First-principles data

Within DFT-r2SCAN, Sc8C3OSe3 (R-3m, rhombohedral) is found to have a Vzz(Se) of -6.48 ×10²¹ V/m² and an electric field gradient asymmetry η at the selenium nucleus of 0.56.

ZrBiO4 (P-1, triclinic) was studied in r2SCANh, where its heat of formation equals -2.4 eV per atom.

The (010) surface of Cs2Sb (Pnma) (9.5 Å film) was studied in HISS (remark: doubtful: it includes the strain energy of another functional's geometry), where its surface energy σ equals 0.2 J/m².

Within DFT-r2SCAN, RhY3O6 (R-3, rhombohedral) (600 K) is found to have a third- to second-order force ratio F3/F2 in percent at classical thermal displacements of 22, a four-phonon scattering as a percentage of all scattering of heat-carrying phonons of 5 and a coherence contribution to lattice thermal conductivity in percent of 11.

LiBr(100) [Fm-3m]/AlP(100) [F-43m] was studied in r2SCAN+rVV10 with HSE06 band edges, where its valence-band offset (LiBr minus AlP) equals -2.71 eV and its conduction-band offset (LiBr minus AlP) equals 1.16 eV.

Within GFN1-xTB (tight binding), GaB5P6 (P3m1, trigonal) is found to have a calculated bandgap of 0.2 eV.

Within DFT-r2SCAN, Mg4LaGe3 (P4/mmm) is found to have a calculated bandgap of 0.0 eV.

Within r2SCAN with HSE06 band edges, F_{S} in Sc2S3 (Fddd, orthorhombic) (16e site (0.37, 0.12, 0.12)) (remark: further charges may be stable) is found to have a trap level Et − Ev (+1/0) of 1.97 eV and a trap depth Ec − Et (+1/0) of 0.02 eV.

Fr2(OH)Cl (P21/m) was studied in r2SCAN+rVV10, where its hole effective mass along [010] equals 2.2 m_0 and its c-axis hole mass mh,c equals 6.8 m_0.

Holes in Ba4SrF10 (I4/m) was studied in HSE06 + spin-orbit coupling (remark: The holes are so heavy that they may hop rather than move in bands, which the calculation assumes), where its S at carrier concentration 1e+18 cm⁻³ and T = 900 K equals 928 uV/K, its S at carrier concentration 1e+19 cm⁻³ and T = 900 K equals 730 uV/K, its S at carrier concentration 1e+20 cm⁻³ and T = 900 K equals 531 uV/K and its S at carrier concentration 1e+21 cm⁻³ and T = 900 K equals 333 uV/K.

Pt9InAl2 (P4/mmm) was studied in DFT-r2SCAN, where its volume per atom equals 15 Å³ per atom.

Al on In's site next to Zn on In's site in bixbyite In2O3 (Ia-3) was studied in PBE0, where its binding energy Eb for (Al_{In}–Zn_{In})^{0} from Al_{In}^{0} + Zn_{In}^{0} (positive means attraction) equals 0.30 eV and its binding energy Eb for (Al_{In}–Zn_{In})^{-1} from Al_{In}^{0} + Zn_{In}^{-1} (positive means attraction) equals 0.01 eV.

Rb2Pd(IO3)6 (R-3) was studied in DFT-r2SCAN, where its mean Bader atomic volume of rubidium equals 24.7 Å3, its mean Bader atomic volume of palladium equals 10.9 Å3, its mean Bader atomic volume of iodine equals 16.6 Å3 and its mean Bader atomic volume of oxygen equals 15.2 Å3.

Within PET-OMat-S (machine-learned potential), famatinite-type In0.75Ga0.25As (I-42m, tetragonal) (under uniaxial strain of -3% in the [001] direction) is found to have a total energy per atom referenced to zero strain of 3.624 meV/atom and a uniaxial tensile stress (negative in compression) of -1.351 GPa.

cubic MgO2 (under biaxial strain of -3% in the (001) plane) was studied in DFT-PBEsol, where its lowest zone-center optical phonon frequency (negative if imaginary) equals 205.9 1/cm.

galena (PbS) (Fm-3m) was studied in r2SCAN + spin-orbit coupling (remark: The undoped crystal's own electrons and holes change the coefficient by 10 μV/K or more up to 10¹⁸ per cm³ at 300 K, up to 10¹⁹ at 600 K and up to 10¹⁹ at 900 K, and the second set's often at heavier doping and lower temperature too. Those values hang on the gap, and on giving electrons and holes the same relaxation time. r2SCAN usually makes a gap too narrow. HSE06 gives these bands a gap of 0.29 eV), where its Seebeck coefficient at zero doping and 300 K with 1/τ(E) ∝ DOS(E) equals 9 uV/K, its Seebeck coefficient at zero doping and 600 K with 1/τ(E) ∝ DOS(E) equals 3 uV/K and its Seebeck coefficient at zero doping and 900 K with 1/τ(E) ∝ DOS(E) equals -4 uV/K.